Simulation summary

## tetragonal Nb2MoIr [P4/mmm]
r²SCAN results
formation energy relative to the convex hull: 50 meV per atom
atomisation energy per atom: 6.75 eV per atom
electronic density of states at the Fermi level N(E_F): 0.67 per eV per atom
bare linear specific-heat coefficient γ_b: 6.32 mJ/(mol K²)
density: 12.01 g/cm^3
E_form (SOC): -0.346 eV per atom

## amorphous Si0.58B0.32Al0.1O1.79
r²SCAN+rVV10 results
remark: a learned potential made the glass
vibrational entropy (300 K): 1.68 k_B per atom
phonon zero-point energy: 111 meV per atom